Computed values

According to r2SCAN+rVV10, C₁₄H₁₅NO₃S (P2₁) has an effective mass of holes in the b direction of 3.3 m_e.
At the r2SCAN level, Ca₃Fe₂N₄ (Imm2) shows a hole eff. mass (a direction) of 5.2 m_e, an effective mass of holes in the b direction of 5.6 m_e and a c-axis hole effective mass of 9.9 m_e.
According to r2SCAN, Mg2Zr5O12 (P-1) has a hole mass m_h at 17 degrees from [110] of 2.9 m_e, a hole effective mass at 8° from the c* axis of 6.2 m_e and a hole mass m_h at 18 degrees from [11̄0] of 9.8 m_e.
According to r2SCAN+rVV10, C₆H₆N₄NiS₂ (P2₁2₁2₁) has a hole eff. mass (a direction) of 4.7 m_e and a c-axis hole effective mass of 18 m_e.
At the r2SCAN+rVV10 level, InSb (P4₂/mnm) shows a hole effective mass in the ab plane of 0.40 m_e and a c-axis hole effective mass of 0.70 m_e. Experiment gives InSb (F-43m) a hole mass of 0.42 m_e. Experiment gives InSb (zincblende, F-43m) a hole mass of 0.4 m_e (300 K).
According to r2SCAN, RbLi2Be2F7 (P21/c) has an effective mass of holes in the b direction of 8.0 m_e and a c-axis hole effective mass of 14 m_e.
According to r2SCAN, SrTaO₂N (C222₁) has a c-axis hole effective mass of 0.68 m_e, an effective mass of holes in the b direction of 1.0 m_e and a hole eff. mass (a direction) of 36 m_e.
At the r2SCAN+rVV10 level, NaLaS₂ (R3̄m) shows a hole effective mass in the ab plane of 2.2 m_e and a c-axis hole effective mass of 1.2 m_e.
At the r2SCAN+rVV10 level, K3Sc2UTe6 (C2/m) shows an effective mass of holes in the b direction of 10 m_e and a hole eff. mass (a direction) of 14 m_e.
At the r2SCAN level, MnGa₂Se₂S₂ (C2) shows a hole mass 15° off the c-axis of 1.8 m_e, an effective mass of holes in the b direction of 2.1 m_e and a hole effective mass m_h* at 15° from the (100) normal of 3.4 m_e.
At the r2SCAN level, BaAg₂PdF₆ (C2/m) shows an effective mass of holes in the b direction of 1.9 m_e and a c-axis hole effective mass of 31 m_e.
According to r2SCAN, KSrNb2O6F (Immm) has a hole eff. mass (a direction) of 0.98 m_e and an effective mass of holes in the b direction of 1.0 m_e.
At the r2SCAN level, K₂Zn₅P₄ (Cmcm) shows a hole eff. mass (a direction) of 0.27 m_e, an effective mass of holes in the b direction of 1.0 m_e and a c-axis hole effective mass of 1.2 m_e.
According to r2SCAN, HgPuV₂O₈ (C2/m) has an effective hole mass m_h parallel to [101̄] of 12 m_e, a hole mass m_h at 9 degrees from [101] of 17 m_e and an effective mass of holes in the b direction of 29 m_e.
At the r2SCAN level, SrPbGeO₄ (P2₁2₁2₁) shows an effective mass of holes in the b direction of 1.9 m_e, a c-axis hole effective mass of 2.3 m_e and a hole eff. mass (a direction) of 8.2 m_e.
According to r2SCAN+U, RaLaNiRuO₆ (I4̄) has a hole effective mass in the ab plane of 3.5 m_e and a c-axis hole effective mass of 3.4 m_e.